DFT results

compound	theory	misfit strain for the best symmetry-preserving match to MgO(001) [%]	minimum matching area on MgO(001) within 2% lattice mismatch [Å²]	misfit strain for the best simple symmetry-preserving match to MgO(001) [%]	epitaxial strain on MgO(001) (best simple match) [%]
D03 Fe3Ga	r2SCAN	2.6	150	2.6	2.6